Mn5SiB2 (space group I4/mcm) by r2SCAN -> nearest neighbours (B–B) 1.87 Å, nearest neighbours (Mn–B) 2.16 Å, nearest neighbours (Mn–Si) 2.39 Å
Mg-Rh-Zn compound Mg5Rh4Zn (space group P4/mmm, tetragonal) by r2SCAN -> nearest neighbours (Mg–Rh) 2.62 Å, nearest neighbours (Mg–Zn) 2.79 Å
Hf-Pd-Ga compound HfPd6Ga (space group P4/mmm, tetragonal) by r2SCAN -> nearest neighbours (Pd–Ga) 2.77 Å, nearest neighbours (Pd–Pd) 2.78 Å, nearest neighbours (Hf–Pd) 2.79 Å
dysprosium chromium silicide (DyCr2Si2) (space group I4/mmm, tetragonal) by r2SCAN -> nearest neighbours (Si–Si) 2.38 Å, nearest neighbours (Cr–Si) 2.48 Å, nearest neighbours (Dy–Si) 3.05 Å
lanthanum terbium chromium oxide (LaTb3Cr4O12) (space group Pm, monoclinic) by r2SCAN+U -> nearest neighbours (Cr–O) 1.96 Å, nearest neighbours (Tb–O) 2.26 Å, nearest neighbours (La–O) 2.36 Å
gold gallium sulfide (AuGaS2) (space group R-3m, rhombohedral) by r2SCAN -> nearest neighbours (Au–S) 2.29 Å, nearest neighbours (Ga–S) 2.45 Å
WTeBr9 (space group P2_1/m, monoclinic) by r2SCAN+U+rVV10 -> nearest neighbours (W–Br) 2.42 Å, nearest neighbours (Te–Br) 2.52 Å
Y-Ga-Al compound YGa2Al (space group Pnma, orthorhombic) by r2SCAN -> nearest neighbours (Ga–Ga) 2.42 Å, nearest neighbours (Ga–Al) 2.54 Å, nearest neighbours (Y–Ga) 2.98 Å
TlAc(SeO3)2 (space group R-3, rhombohedral) by r2SCAN -> nearest neighbours (Se–O) 1.70 Å, nearest neighbours (Ac–O) 2.51 Å, nearest neighbours (Tl–O) 2.94 Å
B2 RbBr by r2SCAN+rVV10 -> nearest neighbours (Rb–Br) 3.53 Å
Sr-In-Al compound Sr2In5Al3 (space group P-4m2, tetragonal) by r2SCAN -> nearest neighbours (In–Al) 2.67 Å, nearest neighbours (Al–Al) 2.78 Å, nearest neighbours (In–In) 2.94 Å, nearest neighbours (Sr–In) 3.61 Å
KFeP2O7 (space group P2_1/c, monoclinic) by r2SCAN+U -> nearest neighbours (P–O) 1.50 Å, nearest neighbours (Fe–O) 1.95 Å, nearest neighbours (K–O) 2.74 Å
Ca3AlN3 (space group Cmcm) by r2SCAN -> nearest neighbours (Al–N) 1.83 Å, nearest neighbours (Ca–N) 2.32 Å
Mg-In-Ga compound Mg2In5Ga2 (space group P-1, triclinic) by r2SCAN -> nearest neighbours (In–Ga) 2.86 Å, nearest neighbours (Mg–Ga) 2.87 Å
Hg2Ge2As3P (space group C2, monoclinic) by r2SCAN+rVV10 -> nearest neighbours (Ge–P) 2.35 Å, nearest neighbours (Ge–As) 2.43 Å, nearest neighbours (Hg–P) 2.53 Å
Sr2Ni4BiSb3 (space group P-4m2) by r2SCAN -> nearest neighbours (Ni–Sb) 2.55 Å, nearest neighbours (Ni–Bi) 2.63 Å, nearest neighbours (Sr–Ni) 3.33 Å
Zn-Ga compound Zn4Ga (space group C2/m, monoclinic) by r2SCAN -> nearest neighbours (Zn–Zn) 2.50 Å, nearest neighbours (Zn–Ga) 2.51 Å
bismuth gallium tantalum oxide (Bi2GaTaO7) (space group Imma, orthorhombic) by r2SCAN -> nearest neighbours (Ta–O) 1.98 Å, nearest neighbours (Ga–O) 2.01 Å, nearest neighbours (Bi–O) 2.23 Å
gallium niobium oxide (Ga4NbO8) (space group C2/m, monoclinic) by r2SCAN -> nearest neighbours (Ga–O) 1.82 Å, nearest neighbours (Nb–O) 1.98 Å
Ta-Mo compound Ta5Mo4 (space group P-3m1, trigonal) by r2SCAN -> nearest neighbours (Ta–Mo) 2.71 Å, nearest neighbours (Mo–Mo) 2.72 Å
Y-Pd-Sn compound Y3Pd4Sn4 (space group Immm, orthorhombic) by r2SCAN -> nearest neighbours (Pd–Sn) 2.63 Å, nearest neighbours (Y–Pd) 3.14 Å
Sc-Cu-Au compound ScCuAu2 (space group Pmmn, orthorhombic) by r2SCAN -> nearest neighbours (Sc–Au) 2.77 Å, nearest neighbours (Cu–Au) 2.81 Å
Pt-Zn-Al compound Pt2ZnAl2 (space group P4/mbm, tetragonal) by r2SCAN -> nearest neighbours (Pt–Al) 2.54 Å, nearest neighbours (Pt–Zn) 2.73 Å
In2GaCrBr6 (space group R-3) by r2SCAN+U+rVV10 -> nearest neighbours (Cr–Br) 2.53 Å, nearest neighbours (Ga–Br) 2.90 Å, nearest neighbours (In–Br) 3.35 Å